Computed values

Formula	Space group	Theory	Result
tetragonal InHF<sub>2</sub>	#123	DFT (LDA)	volume of the unit cell 63.65 Å³; number of atoms in the cell 4
triclinic CaMn<sub>16</sub>O<sub>32</sub>	#1	r2SCAN+U	volume of the unit cell (Z = 1) 543.9 Å³; volume per atom 11.10 Å³
YPb2	Cmcm	DFT-r2SCAN	volume of the unit cell 342.0 Å³; number of atoms in the cell 12; volume per atom 28.50 Å³
Lu2O2(CO3)	Cmcm	DFT-r2SCAN	volume of the unit cell 367.7 Å³; number of formula units Z 4; volume per atom 11.49 Å³
orthorhombic RhAg<sub>5</sub>Au<sub>3</sub>	#44	PET-OMat-S (machine-learned potential)	volume of the unit cell 312.5 Å³; number of atoms in the cell 18; volume per atom 17.36 Å³
monoclinic BiSb(PO<sub>4</sub>)<sub>2</sub>	#6	DFT-r2SCAN	volume of the unit cell (12 atoms) 164.0 Å³
orthorhombic calcium zirconium trioxide	#62	vdW-DF-cx	volume of the unit cell (20 atoms) 255.8 Å³
orthorhombic Zr<sub>2</sub>NbO<sub>6</sub>	#71	SevenNet-0 (machine-learned potential)	volume of the unit cell 199.9 Å³; number of formula units Z 2
trigonal Li<sub>2</sub>MgS<sub>2</sub>	#164	r2SCANh	volume of the unit cell (5 atoms) 80.05 Å³
PbAl2HfO6	R32	DFT (LDA)	volume of the unit cell (hexagonal axes) 302.2 Å³; number of atoms in the cell 30
LaTi2B2	I4/mmm	DFT-PBEsol	volume of the unit cell (10 atoms) 161.3 Å³; volume per atom 16.13 Å³
orthorhombic ordered ZrNbAl<sub>0.75</sub>Ga<sub>0.25</sub>	#38	PET-MAD-S 1.6 (machine-learned potential)	volume of the unit cell (24 atoms) 471.7 Å³
rhombohedral ordered Cd<sub>0.5</sub>Zn<sub>0.5</sub>Se	#160	DFT (LDA)	volume of the unit cell (hexagonal axes) 290.2 Å³; number of atoms in the cell 12; volume per atom 24.19 Å³
tetragonal TiRhCoIn	#119	PET-OMat-S (machine-learned potential)	volume of the unit cell (8 atoms) 120.8 Å³
orthorhombic GaReO<sub>5</sub>	#62	DFT-r2SCAN	volume of the unit cell (28 atoms) 604.2 Å³
hexagonal HfCo<sub>4</sub>B	#191	DFT-r2SCAN	volume of the unit cell (12 atoms) 136.7 Å³